Simulation summary

r²SCAN+rVV10 predicts that NpCuCsTe₃ (space group #63) has a magnetic moment of 0.00 μB per formula unit. DFT-r2SCAN gives AlRb₃Cs₃F₈ (space group #166) a magnetic moment of 0.87 μB per formula unit. r²SCAN+U predicts that FeNd₂RaO₅ (space group #140) (remark: 4f moments left out) has a magnetic moment of 0.00 μB per formula unit. rev-vdW-DF2 predicts that BCl3 (space group P63/m) has a magnetic moment of 0.00 μB per formula unit. DFT-r2SCAN predicts that ReRb₂O₂F₄ (space group #36) has a magnetic moment of 0.00 μB per formula unit. AM05 gives ZnMn₃Ca₄ (space group #25) (remark: another spin order may be lower) a magnetic moment of 10.35 μB per formula unit. DFT-r2SCAN gives Au₆CuPt (space group #225) a magnetic moment of 0.00 μB per formula unit. DFT-PBE predicts that Zn₅Ir₆MnC₃ (space group #51) has a magnetic moment of 0.00 μB per formula unit. DFT-PBEsol gives VWO₄ (space group #13) (remark: other calculations of this phase find no net moment) a magnetic moment of 2.96 μB per formula unit. DFT-r2SCAN gives ReCsF₈ (space group #129) a magnetic moment of 0.00 μB per formula unit. DFT-r2SCAN predicts that Sr3Ag2Ga9 (space group Immm) has a magnetic moment of 0.00 μB per formula unit. vdW-DF-cx predicts that Ti₂MoHfO₈ (space group #47) (remark: another spin order may be lower) has a magnetic moment of 1.85 μB per formula unit. r²SCAN+U gives IrInFeO₆ (space group #163) a magnetic moment of 0.00 μB per formula unit. revTPSS predicts that Na3Ag3Zn2NiO6 (space group P31m) (remark: another spin order may be lower) has a magnetic moment of 2.84 μB per formula unit. r²SCAN+U gives VSnO₄ (space group #109) a magnetic moment of 0.00 μB per formula unit. DFT-PBE gives Cs₂As₂N (space group #69) a magnetic moment of 0.00 μB per formula unit.